Calculated properties

optB88-vdW gives TiSbSe2Te2 (Pm) (remark: doubtful: it relaxed to a cell whose proportions differ from the given one's by over 8%) a volume of the conventional unit cell (Z = 1) of 174.1 Å³.

Stillinger-Weber (force field) predicts that Cd₄S₂SeTe (Pmm2) has a unit cell volume of 221.1 Å³ and a number of formula units Z of 1.

DFT-r2SCAN gives Hf₁₀TaNbSi₂₀As₄ (P1̄) a unit-cell volume of 1183 Å³, a number of formula units Z of 2 and a volume per atom of 16.43 Å³.

DFT-r2SCAN predicts that Cd2Be5S7 (R3m) has a unit cell volume (hexagonal axes) of 724.3 Å³ and a number of formula units Z of 3.